| crystal | space group | case | functional | work function φ [eV] |
|---|---|---|---|---|
| Hg2CdSe2S | No. 36 | (001) slab, half a layer of Cd termination above Se2S | r²SCAN+rVV10 | 5.79 |